Calculations on rhombohedral K2BiInBr6 (space group R3, no. 146) with r2SCAN with spin–orbit coupling yield a SOC-induced valence-band spin splitting of 16 meV, a valence-band linear Rashba/Dresselhaus spin-splitting coefficient of 0.44 eV Å, a conduction band spin-splitting energy of 92 meV and a k-linear conduction-band spin-splitting coefficient of 0.98 eV Å. With r2SCAN with spin–orbit coupling, we obtain for BaAlNbO5 (space group C2/c) a SOC-induced valence-band spin splitting of 0.00 meV, a valence-band linear Rashba/Dresselhaus spin-splitting coefficient of 0.00 eV Å, a conduction band spin-splitting energy of 0.00 meV and a k-linear conduction-band spin-splitting coefficient of 0.00 eV Å. With r2SCAN with spin–orbit coupling, we obtain for monoclinic RbTlHgCl4 (space group P21/m, no. 11) a SOC-induced valence-band spin splitting of 0.00 meV, a valence-band linear Rashba/Dresselhaus spin-splitting coefficient of 0.00 eV Å, a conduction band spin-splitting energy of 0.00 meV and a k-linear conduction-band spin-splitting coefficient of 0.00 eV Å. With r2SCAN with spin–orbit coupling, we obtain for BaSn2S4 (space group Pnma) a SOC-induced valence-band spin splitting of 0.00 meV, a valence-band linear Rashba/Dresselhaus spin-splitting coefficient of 0.00 eV Å, a conduction band spin-splitting energy of 0.00 meV and a k-linear conduction-band spin-splitting coefficient of 0.00 eV Å. With r2SCAN with spin–orbit coupling, we obtain for C2H2BF3IN (space group P21/c) a SOC-induced valence-band spin splitting of 0.00 meV, a valence-band linear Rashba/Dresselhaus spin-splitting coefficient of 0.00 eV Å, a conduction band spin-splitting energy of 0.00 meV and a k-linear conduction-band spin-splitting coefficient of 0.00 eV Å. Calculations on BaLu2O4 (space group Cmcm) with r2SCAN with spin–orbit coupling yield a SOC-induced valence-band spin splitting of 0.00 meV, a valence-band linear Rashba/Dresselhaus spin-splitting coefficient of 0.00 eV Å, a conduction band spin-splitting energy of 0.00 meV and a k-linear conduction-band spin-splitting coefficient of 0.00 eV Å. With r2SCAN with spin–orbit coupling, we obtain for Na4SnS4 (space group P-421c) a SOC-induced valence-band spin splitting of 0.00 meV and a conduction band spin-splitting energy of 0.00 meV. With r2SCAN with spin–orbit coupling, we obtain for monoclinic C14H14CdN6O3S2 (space group C2/c, no. 15) a SOC-induced valence-band spin splitting of 0.00 meV, a valence-band linear Rashba/Dresselhaus spin-splitting coefficient of 0.00 eV Å, a conduction band spin-splitting energy of 0.00 meV and a k-linear conduction-band spin-splitting coefficient of 0.00 eV Å.